Calculated properties

When SrV₄O₈ (space group C2/m, monoclinic) is calculated with r2SCAN+U shifted to the HSE06 gap, the long-wavelength refractive index is 2.25, the high-frequency relative permittivity is 5.08, the refractive index at a wavelength of 589 nm is 2.50, the long-wavelength birefringence is 0.627, the birefringence Δn at 589 nm is 1.437 and the direct optical absorption onset E_onset at 1 μm⁻¹ is 1.75 eV.